AlSiSe3 (R-3)
functional: r²SCAN
theoretical density: 4.10 g/cc
formation energy with respect to competing phases: 13 meV per atom
cohesion energy: 3.90 eV atom⁻¹

HfAgRbSeS₂ (P2₁/m, no. 11)
functional: r2SCAN+rVV10
ΔE_f: -1.34 eV atom⁻¹

lutetium pyrosilicate (Lu₂Si₂O₇) (P2₁/c, no. 14)
functional: r²SCAN
average Bader volume of Lu: 12.3 Å^3
average Bader volume of Si: 2.7 Å^3
average Bader volume of O: 15.2 Å^3

Au₃Nb (P4/mmm, no. 123)
functional: r²SCAN
real part of the dielectric function at 633 nm: -8.0
absorptive part ε_2 of the complex permittivity for 633 nm light: 18

SnCdPb₃Te₅ (Cm, no. 8), (010) facet, 9.0 Å thick
functional: HSE
computed direct band gap: 1.475 eV

RuVAs (F4̄3m, no. 216), positive charge carriers (holes)
functional: r2SCAN with spin–orbit coupling
remark: The undoped crystal's own electrons and holes change the coefficient by 10 μV/K or more up to 10¹⁹ per cm³ at 600 K and up to 10²⁰ at 900 K, and the second set's often at heavier doping and lower temperature too. Those values, of which some even have their sign reversed, hang on the gap, and on giving electrons and holes the same relaxation time. r2SCAN usually makes a gap too narrow. HSE06 gives these bands a gap of 1.08 eV
peak relaxation-time-normalized power factor at 300 K: 28 ×10¹⁰ W/(m K² s)
peak relaxation-time-normalized power factor at 600 K: 77 ×10¹⁰ W/(m K² s)
peak relaxation-time-normalized power factor at 900 K: 120 ×10¹⁰ W/(m K² s)

Sr₄GeTe₅ (I4, no. 79)
functional: HSE
computed E_g: 2.52 eV

type-II clathrate silicon (Fd3̄m, no. 227)
functional: r²SCAN
rms vibrational amplitude of silicon along a single axis at T = 0 K: 0.049 Å

FrAg(NO3)2 (C2/m)
functional: r²SCAN
energy spacing of the two uppermost valence bands: 0.00 eV

K₇O₁₂Cl (R3̄, no. 148)
functional: r²SCAN
E_above_hull: 42 meV per atom
cohesion energy: 3.10 eV atom⁻¹
theoretical density: 2.41 g/cc

Al₃Zn₂Mg₂ (C2/m, no. 12)
functional: r²SCAN
partial DOS of Zn 3d states at E_F per eV and Zn atom: 0.009
partial DOS of Al 3p states at E_F per eV and Al atom: 0.35

Ir₂V₂La (I4/mmm, no. 139)
functional: r²SCAN
unscreened free-carrier plasma energy ħω_p: 3.38 eV
minimum unscreened plasma energy over polarizations: 2.03 eV
lowest bulk plasmon energy: 12.84 eV
fraction of incident sunlight absorbed by an opaque specimen: 45 %
luminous transmittance T_lum for a 10 nm thin film: 21 %
spectral width of the indefinite-permittivity range: 0.00 eV